First-principles data

At the r2SCAN+rVV10 level, α-beryllium sulfate shows a magnetic moment per formula unit of 0.00 μB.